Computed values

GaIn3P4 in P-43m; DFT (PBE); unit cell volume: 199.9 Å³; number of formula units Z: 1
SrFe12O19 in P63/mmc; r²SCANh; unit cell volume (64 atoms): 683.5 Å³; volume per atom: 10.68 Å³
NiCuCo4W2 in P4/nmm; DFT (PBEsol); unit cell volume (16 atoms): 183.0 Å³
C4H4AlI3N2 in P-1; r²SCAN+rVV10; unit cell volume (Z = 2): 535.9 Å³